ZrNi2Cd3 in P6/mmm by r²SCAN+rVV10 → energy of formation 0.09 eV per atom
trigonal Ba1 O6 Pd1 Rh1 in P312, No. 149 by r²SCAN shifted to the HSE06 gap → computed onset above band gap 0.22 eV, onset of direct absorption at 10 per μm 1.53 eV, direct absorption at 589 nm 28 per μm, efficiency of an ideal solar cell 0.5 μm thick by direct absorption 25.3 %